Calculations on Na3Mg2P5O16 (P2/c) with r²SCAN yield a rms displacement at 298 K (P, a) of 0.077 Å, a rms displacement at 298 K (P, b) of 0.079 Å, a rms displacement at 298 K (P, c) of 0.078 Å, a rms displacement at 298 K (O, a) of 0.104 Å, a rms displacement at 298 K (O, b) of 0.107 Å and a rms displacement at 298 K (O, c) of 0.101 Å.

Calculations on CdSb2 (I4122) with r2SCAN+rVV10 yield a volume of 31.4 Å³ per atom.

With r2SCAN with HSE06 band edges, we obtain for the N_{O} defect in δ′-strontium metasilicate (reduced coordinates (0.32, 0.06, 0.54), position 4e) a transition level above valence band (+3/+2) of 0.75 eV, a transition level below conduction band (+3/+2) of 5.75 eV, a transition level above valence band (0/-1) of 2.22 eV and a transition level below conduction band (0/-1) of 4.28 eV.

Calculations on RbTiF4 (Cmcm) with r2SCAN+U shifted to the HSE06 gap yield a refractive index at long wavelengths of 1.46, an electronic permittivity of 2.14, a refractive index at 589 nm of 1.47, a birefringence at long wavelengths of 0.044, a birefringence at 589 nm of 0.046 and a Abbe number of 65.

With optB88-vdW, we obtain for AuMg4 (I4/mmm) a formation energy of -0.27 eV per atom.

Calculations on the H_{i} defect in a-TaO (atomic ratio Ta:O = 28.6:71.4) (mean of the individual site values, EF at the valence band top, Δμ = 0 relative to the H2 molecule) with HSE06 (remark: this method failed its lab check; a learned potential made the glass; the carrier often lies away from the defect) yield a formation energy (charge 0) of 0.82 eV.

Calculations on Sr4PbTe5 (I4/m) with PBEsol yield a lowest optical phonon at the zone centre (negative if imaginary) of 31.41 cm⁻¹, a mean electronic relative permittivity of 8.040, a long-wavelength refractive index (mean over directions) of 2.836 and a birefringence (extraordinary less ordinary index) of 0.305.

Calculations on LiAuCm4O8 (Cmmm) with r²SCAN yield an energy above hull of 10 meV/atom, a cohesive energy of 5.87 eV/atom, a density of 11.43 g/cm³, a net moment of 0.00 μB per formula unit and a formation energy with spin-orbit coupling of -2.797 eV/atom.

With r²SCAN, we obtain for WNi2Ru (P4/mmm) a permittivity at 633 nm (ε1) of -5.5 and a permittivity at 633 nm (ε2) of 45.

With r2SCAN+U, we obtain for HfVO4 (P2/c) an electron density of states mass of 5.7 m_e, an effective density of conduction states at 300 K of 3.4e+20 per cm³, a distance to the next conduction band of its spin of 0.40 eV, a hole mass of 8.6 m_e, a hole density of states mass of 7.6 m_e and an effective density of valence states at 300 K of 5.2e+20 per cm³.

With r²SCAN, we obtain for Sc2SnSiO7 (Cm) a lowest optical phonon at the zone centre (negative if imaginary) of 89.41 cm⁻¹, a mean electronic relative permittivity of 3.483 and a long-wavelength refractive index (mean over directions) of 1.866.

With r²SCAN, we obtain for BeNi3Sc2 (R-3m) a net magnetic moment of 0.00 μB per atom.